Calculated properties

## monoclinic Ca3 Pt7 Si4 (space group C2/m)
DFT-r2SCAN results
electron occupation of the 5d subshell per platinum atom: 9.1
normalized first moment of the occupied Pt 5d projected density of states about E$_{F}$: -3.91 eV
electron occupation of the 3p subshell per silicon atom: 3.0
normalized first moment of the occupied Si 3p projected density of states about E$_{F}$: -4.28 eV

## tetragonal ordered Mg$_{0.2}$Cd$_{0.8}$Se (space group I-4), Cd$_{\mathrm{Se}}$, site 2c at 0 0.5 0.25, in the growth that favours it most
r2SCAN+rVV10 with HSE06 band edges results
formation energy ΔE$_{f}$ with the Fermi level at the center of the bandgap: 1.47 eV

## Tl3NbF8 (space group P63mc)
DFT-r2SCAN results
electron occupation of the 2p subshell per fluorine atom: 5.5
fluorine 2p band centre (filled states only, valence band top at zero): -3.28 eV

## (10-12)-oriented trigonal Al2 Co3 Si1 surface (space group P-3m1)
DFT-r2SCAN results
surface formation energy: 2.08 J/m2

## monoclinic O8 Pb2 Pt3 (space group C2/m)
r2SCAN+rVV10 results
layer exfoliation energy: 35.4 meV Å⁻²
E$_{exf}$: 91 meV per atom
exfoliation energy without layer relaxation: 43.1 meV Å⁻²

## tetragonal Sc1 Y2 Zr1 (space group P4mm)
DFT-r2SCAN results
NN Sc–Zr separation: 3.18 Å
NN Y–Zr separation: 3.39 Å
nearest-neighbour Y–Y distance: 3.40 Å

## Zr2Ru3Al (space group P4/mmm)
DFT-r2SCAN results
plasma frequency ω$_{p}$: 4.99 eV
rms electron group velocity at E$_{F}$: 7.27 ×10⁵ m/s
product of resistivity and mean free path: 14.9 ×10⁻¹⁶ Ω m²
plasma frequency along the direction where it is lowest: 4.70 eV
highest plasma frequency ω$_{p}$ in any direction: 5.14 eV
resistivity × MFP along the best axis: 14.4 ×10⁻¹⁶ Ω m²

## L12 Ni$_{3}$Pt
DFT-r2SCAN results
nearest-neighbour Ni–Ni distance: 2.56 Å
NN Ni–Pt separation: 2.56 Å

## tetragonal B4 Fe4 Mg1 (space group P4$_{2}$/n)
DFT-r2SCAN results
net magnetization: 0.00 μB per atom

## Zr2CrFe3 (space group R-3m)
DFT-PBEsol results
remark: not the ground state
mean density of states in a window of roughly ±0.4 eV centred on E$_{F}$: 1.181 states/eV per atom
spin polarization around the Fermi energy: -15.12 %
Voigt–Reuss–Hill shear modulus: 62.47 GPa
isotropic Young's modulus in the Voigt–Reuss–Hill (VRH) scheme: 169.1 GPa
elastic modulus C$_{11}$: 314.4 GPa
elastic modulus C$_{12}$: 144.0 GPa

## tetragonal Cl4 Hf1 (space group I-42m)
r2SCAN+D3(BJ) results
lowest ω$_{opt}$(Γ) (< 0 if imaginary): 63.65 cm⁻¹

## orthorhombic As1 Ga3 In1 Sb3 (space group Amm2)
DFT (LDA) results
E$_{f}$: -0.15 eV atom⁻¹

## amorphous As24Sn15Ge7Te54
r2SCAN+rVV10 results
remark: a learned potential made the glass
mass density ρ$_{m}$: 5.642 g/cm^3
modulus of elasticity: 24.531 GPa
mean coordination: 2.743
bond length (mean): 2.770 Å
E$_{form}$: 0.012 eV atom⁻¹

## zircon-type HfSiO$_{4}$, F$_{\mathrm{O}}$–H$_{\mathrm{i}}$
DFT-r2SCAN results
E(+2/0) - E$_{VBM}$: 3.05 eV

## wurtz-stannite AgCd$_{2}$GaS$_{4}$
DFT-r2SCAN results
maximum polar LO phonon wavenumber: 367 cm⁻¹

## triclinic C$_{10}$H$_{11}$NO$_{3}$S (space group P-1)
r2SCAN+rVV10 results
modulus of the sulfur nuclear quadrupole coupling e²Qq/h: 7.84 MHz
highest-frequency S NQR line: 4.00 MHz